* LiNi4Zn4GaGe2 (Imma): r2SCAN+rVV10 conventional cell volume 620.2 Å³, number of atoms in the cell 48
* tetragonal AsRbSZn$_2$ (I$\bar{4}$m2, tetragonal): DFT-PBE conventional cell volume (10 atoms) 277.6 Å³